lanthanum ditelluride [#28] | HSE06 with spin–orbit coupling | undoped conductivity σ divided by scattering time τ at 300 K: 10 ×10¹⁸ per Ω m s | undoped conductivity σ divided by scattering time τ at 600 K: 21 ×10¹⁸ per Ω m s | undoped conductivity σ divided by scattering time τ at 900 K: 34 ×10¹⁸ per Ω m s
Ca2CrP3 [#2] | PBEsol | formation energy per atom: -0.8 eV/atom
LaY3Au2 [Pmc21] | r2SCAN | volume per atom: 27 Å³/atom
infinite-layer SrCuO2 [#123], biaxial ε∥ = +1.6%, (001) plane | PET-OMAD-S (machine-learned potential) | lowest optical phonon frequency at Γ (imaginary shown as negative): 141.4 cm^-1
Zr4ON3 [#65] | r2SCAN | percent a-axis strain at 1% volumetric strain: 0.33 | axial strain εb (%) at a volume strain of 1%: 0.34 | Δc/c (%) per 1% ΔV/V: 0.33
TbZn12 [I4/mmm] | r2SCAN | imaginary part of the interband dielectric function at 3 eV: 20 | imaginary part of the interband dielectric function at 5 eV: 4.7
Ni(NO3)2·2H2O [#14] | r2SCAN+U+rVV10 | E_exf per unit area: 31.8 meV Å⁻²
Zn2TeSe [P3m1] | r2SCAN and r2SCAN+rVV10 | low-frequency dielectric constant: 10
LiAgZnBr4 [#82] | optB88-vdW | modulus of rigidity (Hill average): 5.45 GPa | E_VRH: 14.94 GPa | c11: 26.45 GPa | c12: 20.95 GPa | c13: 15.97 GPa | c33: 20.48 GPa
Li2CrVSe4 [#10] | r2SCAN with spin–orbit coupling | m_orb(V) for M ∥ b: -0.036 μ_B
CFTS [#111] | r2SCAN | phonon contribution to the Helmholtz free energy (T = 50 K): 36 meV per atom | phonon contribution to the Helmholtz free energy (T = 100 K): 33 meV per atom | phonon contribution to the Helmholtz free energy (T = 200 K): 15 meV per atom | phonon contribution to the Helmholtz free energy (T = 298 K): -13 meV per atom | phonon contribution to the Helmholtz free energy (T = 600 K): -139 meV per atom | phonon contribution to the Helmholtz free energy (T = 1000 K): -367 meV per atom
full-Heusler Rh2MnSb [Fm-3m] | r2SCAN | imaginary part of the interband dielectric function at 0.5 eV: 17 | imaginary part of the interband dielectric function at 0.75 eV: 8.1 | imaginary part of the interband dielectric function at 1 eV: 6.1 | imaginary part of the interband dielectric function at 1.25 eV: 7.5 | imaginary part of the interband dielectric function at 1.5 eV: 7.1 | imaginary part of the interband dielectric function at 2 eV: 12
Ca2MgNi16 [R3m] | r2SCAN | maximum local magnetic moment: 0.68 μ_B | magnetic polarization J: 0.42 T | absolute DOS spin polarization at EF: 70 % | min(E_non-FM) − EFM: 53 meV per magnetic atom
BaSn4(PO4)6 [#148] | r2SCAN | ratio of bulk to shear moduli (K/G): 1.30 | longitudinal elastic wave velocity (vl): 5.79 km/s | shear sound velocity: 3.57 km/s | average sound velocity: 3.94 km/s | Debye temperature θD: 491 K | κL,min: 1.3 W/mK
Pr2Mn3Cu9P7 [#174] | r2SCAN | C11: 197 GPa | C12: 73.1 GPa | C13: 71.8 GPa | C33: 208 GPa | C44: 52.6 GPa
K4ReO5 [#79] | r2SCAN | site-projected magnetic moment of Re: 0.35 μ_B
Sr2CaRhO6 [Fm-3m] | r2SCAN shifted to the HSE06 gap | refractive index in the long-wavelength limit: 2.69 | electronic dielectric constant: 7.24 | n(589 nm): 2.36 | optical absorption edge at 1 μm⁻¹ (direct transitions only): 1.62 eV | computed onset energy in excess of the band gap Eg: 0.71 eV | optical absorption edge at 10 μm⁻¹ (direct transitions only): 1.81 eV
Ba2Zn2AsPO [#8] | r2SCAN | ratio of bulk to shear moduli (K/G): 1.69 | longitudinal elastic wave velocity (vl): 4.30 km/s | shear sound velocity: 2.47 km/s | average sound velocity: 2.75 km/s | Debye temperature θD: 291 K | κL,min: 0.65 W/mK
RhSeF [#156] | r2SCAN and r2SCAN+rVV10 | electronic dielectric constant: 9.36 | ionic contribution to the dielectric constant: 6.00 | refr. index: 3.06 | n_max − n_min: 1.265 | sub-gap reflectivity R: 0.257 | electronic polarizability αe: 8.47 Å³ per formula unit
VCr2Pt9 [#123] | r2SCAN | density of states at the Fermi level with spin-orbit coupling: 1.15 per eV per atom | cohesive energy including spin-orbit coupling: 5.22 eV/atom
CoIr3 [#25] | r2SCAN | site-projected magnetic moment of Co: 2.17 μ_B
C6H4Cl2MnN2 [#14] | r2SCAN+rVV10 | ΔE_hull: 253 meV per atom | atomization energy per atom: 5.01 eV/atom | ρ_calc: 1.78 g/cc
NaTlBi4(221) surface [#63] | r2SCAN+rVV10 (remark: perhaps lowered by a distortion) | γ_surf: 0.4 J/m2
Cd2P3Cl [#15] | r2SCAN | shear modulus G: 25.4 GPa | Young's modulus of elasticity: 64.9 GPa | Poisson ratio (ν): 0.28 | ρ_calc: 4.32 g/cc | bulk modulus (K): 48.1 GPa | Ranganathan–Ostoja-Starzewski anisotropy index: 0.45
PtAu2Ga6 [#71] | r2SCAN | absorption cross section per unit volume of a small sphere in water from 400 to 700 nm: 15 μm²/μm³ | absorption cross section per unit volume of a small sphere in water from 700 to 1350 nm: 3.1 μm²/μm³
baddeleyite-type niobium oxynitride | r2SCANh | low-frequency dielectric constant: 28
MnCdS2 [#115] | rev-vdW-DF2 (remark: not the ground state) | hole conductivity effective mass (directional harmonic mean): 0.893 m₀ | maximum site-projected spin moment: 4.305 μ_B | median ħω of optical transitions: 4.577 eV
Ca2Rh3Co [#166] | MGGAC | DOS near EF (about ±0.2 eV): 0.720 states/eV per atom | near-EF spin polarization: -21.70 % | maximum site-projected spin moment: 1.863 μ_B
V5CAs3 [#193] | r2SCAN | net magnetization: 0.0 μB/atom
σ-Ta2Al [#136], double counting: fixed, bands: r2scan, kelvin: 600 | r2SCAN+DMFT at 600 K with a fixed double counting, paramagnetic | DMFT bandgap Eg in the PM phase: 0.0 eV | DMFT quasiparticle mass enhancement m*/mb: 1.06 [measured: Ta2Al (P42/mnm): band gap = 0 eV (metallic, no gap)]
LiAgP2S6 [#15] | r2SCAN | electron effective mass at 10° from the normal to the ab plane: 1.0 m₀ | electron effective mass along the b axis: 2.0 m₀ | electron effective mass in a direction tilted 10 degrees from the a axis: 2.2 m₀
BaGa2O4 [P21], (011) surface | r2SCAN | γ_surf: 1.1 J/m2